First-principles data

## Ti6Sb2N in P-3m1
r2SCAN, from the Fermi surface results
average unscreened plasma frequency: 2.45 eV

## Lu-Co-Ga compound Lu2CoGa8 in P4/mmm
r2SCAN, from the Fermi surface results
average unscreened plasma frequency: 5.19 eV

## PtSi2 (platinum silicide) in Pnnm
r2SCAN, from the Fermi surface results
average unscreened plasma frequency: 3.96 eV

## V5Ge3 in I4/mcm
r2SCAN, from the Fermi surface results
average unscreened plasma frequency: 1.13 eV

## Bi2Te (bismuth telluride) in P-3m1
r2SCAN, from the Fermi surface results
average unscreened plasma frequency: 10.15 eV

## LuMnSi (lutetium manganese silicide) in Pnma
r2SCAN+rVV10, from the Fermi surface results
average unscreened plasma frequency: 2.10 eV

## Co-Ru-Al compound CoRuAl2 in Fm-3m
r2SCAN, from the Fermi surface results
average unscreened plasma frequency: 5.21 eV

## Co2Al9 in P21/c
r2SCAN, from the Fermi surface results
average unscreened plasma frequency: 3.14 eV